Calculations on C on N's site next to a vacancy of B in h-BN (P63/mmc) with PBE0 (remark: C_N–v_B(-3) may not be converged; C_N–v_B can rearrange into a lower defect) yield a charge-state transition level (-2/-3) referenced to the VBM of 5.50 eV. Calculations on the point defect H_i in BeCd3Te4 (I-42m) with HSE06 yield a charge-state transition level (+1/-1) referenced to the VBM of 0.96 eV and a charge-state transition level (+1/-1) under the CBM of 1.10 eV. Calculations on the point defect V_Ge in antiperovskite Sr3GeO (Pnma) with DD-RSH-CAM (remark: further charges may be stable) yield a charge-state transition level (+2/+1) referenced to the VBM of 0.64 eV, a charge-state transition level (+2/+1) under the CBM of 0.02 eV, a charge-state transition level (+1/0) referenced to the VBM of 0.66 eV and a charge-state transition level (+1/0) under the CBM of 0.00 eV. Calculations on the point defect La_i in GaLa3O6 (Cmc2_1) with r²SCAN with HSE06 band edges yield a charge-state transition level (+3/+1) referenced to the VBM of 2.96 eV and a charge-state transition level (+3/+1) under the CBM of 2.52 eV.